When the Ca2SnO4(010)/InP(110) interface is calculated with r2SCAN+rVV10 with HSE06 band edges, the ΔEv (Ca2SnO4 relative to InP) is -2.72 eV and the ΔEc (Ca2SnO4 relative to InP) is 0.376 eV.